DFT results

Calculations on AgZn7Al7GeP8S8 in R3m with r2SCANh yield a volume of the unit cell (hexagonal axes) of 1937 Å³ and a number of formula units Z of 3. Calculations on GaAlNSb in Pmm2 with rev-vdW-DF2 yield a unit cell volume (Z = 1) of 74.72 Å³. With SevenNet-0 (machine-learned potential), we obtain for cesium monosilicide in Cmcm a cell volume of 301.3 Å³, a number of formula units Z of 4 and a volume per atom of 37.66 Å³. Calculations on CoPd2Se4 in C2/m with PET-OMat-S (machine-learned potential) yield a unit cell volume (14 atoms) of 256.6 Å³. With r2SCAN+U, we obtain for spinel cobalt rhodite a unit-cell volume (56 atoms) of 620.5 Å³. With vdW-DF3-opt2, we obtain for phosphorus in Pa-3 a unit cell volume (8 atoms) of 251.2 Å³ and a volume per atom of 31.40 Å³. With MACE-MPA-0 (machine-learned potential), we obtain for VHg in P21/m a unit-cell volume (4 atoms) of 71.94 Å³. With DFT-PBEsol, we obtain for LaYNiCu in F-43m a unit cell volume of 332.0 Å³, a number of atoms in the cell of 16 and a volume per atom of 20.75 Å³.